Calculated properties

trigonal PdNiBa6 (space group P-31c, No. 163); r2SCAN; log moment slope with log volume 0.58
tetragonal CuIrMg4 (space group I422, No. 97), under 2.5 GPa pressure; vdW-DF-cx; lowest optical phonon at the zone centre (negative if imaginary) 108.0 cm⁻¹
trigonal SnInSrH (space group P3m1, No. 156); r2SCAN+rVV10; quadrupole coupling size (In) 142 MHz; highest NQR line (In) 23.7 MHz; field gradient Vzz (Sn) -10.0 ×10²¹ V/m²; field gradient's asymmetry (Sn) 0.00; field gradient Vzz (H) 0.33 ×10²¹ V/m²; field gradient's asymmetry (H) 0.00
tetragonal RhLi4H5 (space group I4/mmm, No. 139); r2SCAN (remark: metallic, and in good metals electrons carry most of the heat); bulk over shear modulus 1.38; longitudinal sound speed 6.01 km/s; transverse sound speed 3.65 km/s; mean sound speed 4.03 km/s; Debye temperature 594 K; minimum lattice thermal conductivity 1.8 W/(m K)
tetragonal PtCo2V3 (space group P4/mmm, No. 123); r2SCAN (remark: doubtful); elastic Debye temperature 441.9 K
monoclinic PS2 (space group P21, No. 4); GW (G₀W₀@r2SCAN); calculated band gap 2.76 eV
Pr2BiN (space group P4/nmm); r2SCAN+rVV10; plasma frequency 1.36 eV; rms Fermi velocity 3.79 ×10⁵ m/s; resistivity times mean free path 105 ×10⁻¹⁶ Ω m²; lowest plasma frequency 1.32 eV; highest plasma frequency 1.45 eV; resistivity times mean free path along best axis 93.6 ×10⁻¹⁶ Ω m²
Fe7Ni (space group Im-3m); r2SCAN; interband ε2 (0.5 eV) 53; interband ε2 (0.75 eV) 36; interband ε2 (1 eV) 25; interband ε2 (1.25 eV) 28; interband ε2 (1.5 eV) 21; interband ε2 (2 eV) 19
MnVSiO4 (space group Pnma); r2SCAN+U; shear modulus 57 GPa; Young's modulus 150 GPa
In0.125Al0.125Ga0.75As/GaAs0.5625Sb0.4375 on InP(001); HSE06 with spin–orbit coupling; electron barrier from the first layer into the second 0.165 eV; hole barrier from the first layer into the second -0.278 eV; calculated first layer's gap 0.803 eV; calculated second layer's gap 0.690 eV
Sr2CaBN3 (space group P4/mmm), (110) surface, ending in Sr2CaBN3 over Sr2CaBN3, from the bulk band edges; HSE06; surface electron affinity 0.94 eV
triclinic NbAsF10 (space group P-1, No. 2); r2SCAN+rVV10; field gradient Vzz (Nb) -12.7 ×10²¹ V/m²; field gradient's asymmetry (Nb) 0.34; quadrupole coupling size (Nb) 97.9 MHz; highest NQR line (Nb) 16.2 MHz; field gradient Vzz (As) -6.55 ×10²¹ V/m²; field gradient's asymmetry (As) 0.68
orthorhombic Na2Ge2Se5 (space group Pna21, No. 33); r2SCAN+rVV10 shifted to the HSE06 gap; calculated onset above band gap 0.05 eV; onset of direct absorption at 10 per μm 2.89 eV; direct absorption at 589 nm 0.00 per μm; efficiency of an ideal solar cell 0.5 μm thick by direct absorption 12.7 %
hexagonal Ga2CaP2 (space group P63/mmc, No. 194), p-type transport; HSE06 with spin–orbit coupling; highest power factor over relaxation time (300 K) 2.5 ×10¹⁰ W/(m K² s); highest power factor over relaxation time (600 K) 6.7 ×10¹⁰ W/(m K² s); highest power factor over relaxation time (900 K) 11 ×10¹⁰ W/(m K² s)
tetragonal Pt4HfCa3 (space group P4/mmm, No. 123); r2SCAN; width of hyperbolic range 0.00 eV; mean interband ε2 from 800 to 2500 nm 46
PdCrO4 (space group Cmmm), at 300 K; r2SCAN; cubic forces at classical thermal displacements percent of harmonic 12; four phonon percent of heat carrying phonons scattering 4; tunnelling percent of conductivity 1